{"formula": "V2Cr2Si", "sg": "R-3m", "xc": "DFT-r2SCAN", "total spin moment [μB/formula unit]": 0.00}
{"formula": "ISbSe", "sg": "Pmn2₁, #31", "xc": "r2SCAN+rVV10", "total spin moment [μB/formula unit]": 0.00}
{"formula": "Ti2Co3Al2", "sg": "R3m", "xc": "DFT-PBEsol", "remark": "doubtful: two programs disagree under PBEsol; another spin order may be lower", "total spin moment [μB/formula unit]": 1.57}
{"formula": "BeGa₂P₄Si", "sg": "I-42m, #121", "xc": "r2SCAN+rVV10", "total spin moment [μB/formula unit]": 0.00}
{"formula": "FeAuO2", "sg": "P42/mcm", "xc": "r2SCAN+U", "total spin moment [μB/formula unit]": 0.00}
{"formula": "Cd₃Mn₃O₈", "sg": "C2/m, #12", "xc": "DFT-PBEsol", "remark": "another spin order may be lower", "total spin moment [μB/formula unit]": 10.09}
{"formula": "Ga₂Mg₄SiY₂", "sg": "Amm2, #38", "xc": "DFT-r2SCAN", "total spin moment [μB/formula unit]": 0.00}
{"formula": "C15 Co₂Ta", "sg": "Fd-3m, #227", "xc": "DFT-HSE06", "remark": "in its own antiferromagnetic order", "total spin moment [μB/formula unit]": 0.00}
{"formula": "Fe₂Sb", "sg": "P4/nmm, #129", "xc": "DFT-r2SCAN", "remark": "other calculations of this phase find no net moment", "total spin moment [μB/formula unit]": 5.34}
{"formula": "As₄Cl₁₄P₂", "sg": "P-1, #2", "xc": "rev-vdW-DF2", "total spin moment [μB/formula unit]": 0.00}
{"formula": "rhombohedral Cl₃Cr", "xc": "LAK", "total spin moment [μB/formula unit]": 3.0}
{"formula": "HfNb2BiH", "sg": "Ama2", "xc": "DFT-r2SCAN", "total spin moment [μB/formula unit]": 0.00}
{"formula": "Cu₂NiSn", "sg": "F-43m, #216", "xc": "DFT-r2SCAN", "total spin moment [μB/formula unit]": 0.00}
{"formula": "La7Mg2N8", "sg": "P63/mmc", "xc": "DFT-r2SCAN", "total spin moment [μB/formula unit]": 0.00}
{"formula": "CsF₇Gd₂", "sg": "Cmmm, #65", "xc": "DFT-r2SCAN", "remark": "the magnetic order is undecided", "total spin moment [μB/formula unit]": 14.0}
{"formula": "MgAl6SiC4O4", "sg": "P3m1", "xc": "DFT-r2SCAN", "total spin moment [μB/formula unit]": 0.00}
{"formula": "F₆MgPb₂", "sg": "P3m1, #156", "xc": "r2SCAN+rVV10", "total spin moment [μB/formula unit]": 0.00}
{"formula": "Ba2MgMoO6", "sg": "Fm-3m", "xc": "DFT-r2SCAN", "total spin moment [μB/formula unit]": 0.00}
{"formula": "Al₂HfMg₂Na₆O₁₂Sn", "sg": "C2, #5", "xc": "DFT-r2SCAN", "total spin moment [μB/formula unit]": 0.00}
{"formula": "Na5Ca7Co4N12", "sg": "Pm", "xc": "DFT-r2SCAN", "total spin moment [μB/formula unit]": 0.00}
{"formula": "Ca₂CoMnO₁₀Si₂", "sg": "P-1, #2", "xc": "DFT-HSE06", "total spin moment [μB/formula unit]": 0.00}
{"formula": "SrCa2H4Te", "sg": "P4/mmm", "xc": "DFT-r2SCAN", "total spin moment [μB/formula unit]": 0.00}
{"formula": "CeNbO₄", "sg": "I4₁/a, #88", "xc": "DFT-r2SCAN", "remark": "the magnetic order is undecided", "total spin moment [μB/formula unit]": 1.00}
{"formula": "CuNi₃Pd", "sg": "Cmcm, #63", "xc": "DFT-PBEsol", "remark": "another spin order may be lower", "total spin moment [μB/formula unit]": 2.03}